Simulation summary

BaGa₂Br₆ in R3, no. 146 / r²SCAN+rVV10 / cell volume V (hexagonal axes): 950.9 Å³ / number of formula units Z: 3
MgTi₃V₅O₁₆ in P1, no. 1 / r2SCAN / cell volume: 269.8 Å³ / number of formula units Z: 1
CsTlGa2Br8 in R-3 / r²SCAN+rVV10 / volume of the unit cell (hexagonal axes, 36 atoms): 1261 Å³ / volume per atom: 35.03 Å³
Mg3Mo7O24 in R3 / r²SCAN+U / cell volume V (hexagonal axes, 102 atoms): 1858 Å³ / volume per atom: 18.22 Å³